Calculations on Ga2S3 in C2/m with r2SCAN+rVV10 yield a shortest Ga–S distance of 2.20 angstrom.
With DFT (r2SCAN), we obtain for Zn3CdO2S2 in C2 a V/N of 16.3 Å^3/atom.
With DFT (r2SCAN), we obtain for the (100) facet of Rb2ThMo3O12 in C2/c a surface energy γ of 0.30 J/m².
With HISS, we obtain for the (100) facet of BaCu2Sb2 in P4/nmm (9.3 Å film) (remark: doubtful: it includes the strain energy of another functional's geometry) a surface energy γ of 0.69 J/m².
Calculations on BaCa2LaAu in P4/mmm with DFT (r2SCAN) yield a 5d orbital population per Au atom (occupied states) of 9.6 and an occupied Au 5d band center relative to the Fermi level of -5.29 eV.
With r2SCAN+rVV10, we obtain for Tl2UZr2Se6 in C2/m a V/N of 28.5 Å^3/atom.
With r2SCAN+rVV10, we obtain for LaSe2 in I4/mmm an unscreened Drude plasma energy of 4.72 eV, a lowest principal unscreened plasma frequency of 0.14 eV, an energy of the lowest plasmon mode of 10.48 eV, a fraction of incident sunlight absorbed by an opaque specimen of 54 %, a daylight transmittance of a 10 nm film of 76 % and a hyperbolic bandwidth of 1.56 eV.
With DFT (r2SCAN), we obtain for Hf6C4As in Cmcm a Vzz(As) of -8.93 ×10²¹ V/m², a (Vxx − Vyy)/Vzz at the As site of 0.58, an As quadrupolar coupling constant CQ (absolute value) of 67.2 MHz and an As NQR frequency ν_NQR (highest line) of 35.4 MHz.